Simulation summary

Calculations on rhombohedral Au2InGe (space group R-3m) with DFT (r2SCAN) yield an absolute value of the nuclear quadrupole coupling constant of germanium of 19.1 MHz and a highest nuclear quadrupole resonance frequency of germanium of 3.18 MHz.
Calculations on Hg2Cd2ZnSe5 (space group C2) with G0W0 from r2SCAN yield a min. E_g^dir (G0W0, r2SCAN start) of 0.95 eV and a minimum direct gap minus fundamental gap from G0W0 on top of r2SCAN of 0.00 eV.
Calculations on a hydrogen interstitial defect in tetragonal Ag2HgSiS4 (space group I-42m) (in the growth that favours it most) with r2SCAN with HSE06 band edges (remark: further charges may be stable) yield a defect formation energy at mid-gap of 1.02 eV.
With DFT (r2SCAN), we obtain for orthorhombic KNpF4 (space group Cmmm) a size of the spin moment per neptunium atom with spin-orbit interaction included of 3.40 μB.
Calculations on rhombohedral KHoS2 (space group R-3m) with r2SCAN and r2SCAN+rVV10 yield a static k value of 10.9.
With r2SCAN+D3(BJ), we obtain for monoclinic C18H10Br2N2 (space group P21/c) a hole effective mass (harmonic mean over directions) of 2.788 m₀.
Calculations on rhombohedral BiRh4Te7 (space group R3) with DFT (r2SCAN) (remark: with spin-orbit coupling) yield an E_hull (compound itself excluded from the hull) of 32 meV/atom.
With DFT (r2SCAN), we obtain for the (001) surface of orthorhombic ScPd2Sn2 (space group Pmmn) (terminated by a half-occupied layer of Sn over Pd) a surface energy of 1.09 J m⁻².
With hybrid DFT (HSE06), we obtain for the (001) surface of tetragonal ordered Cd0.8Hg0.2O (space group I4/m) (9.4 Å film) (remark: doubtful) a computed E_g (direct) of 0.761 eV.
Calculations on a bilayer of PbAs2Te4 with r2SCAN+rVV10 (remark: this method failed a lab check: work of separation) yield an energy per unit area required to separate the layers of 0.340 J m⁻².
With DFT (r2SCAN), we obtain for monoclinic Fr2Na2IrO4 (space group C2/m) a m_h* normal to the bc plane of 14 m₀ and a hole effective mass along [001] of 40 m₀.
With DFT (r2SCAN), we obtain for monoclinic Ag2In2GeSe6 (space group Cc) an energy required to separate the solid into free neutral atoms of 3.16 eV per atom.